First-principles data

Task: estimate the r²SCAN+rVV10 result for rhombohedral Bi2SeS2 (R-3m, No. 166).
Answer: calculated Eg (freestanding monolayer) 1.43 eV